Crystal, Symmetry, Method, Result
RuAgCu2, Pmm2, r2SCAN meta-GGA, volume of the conventional unit cell 54.45 Å³; number of formula units Z 1
Au4CuAgSn6, P3m1, r2SCAN meta-GGA, conventional cell volume 267.1 Å³; number of atoms in the cell 12